Task: estimate the HSE06 hybrid DFT result for ScHO [F-43m].
Answer: computed band gap 4.32 eV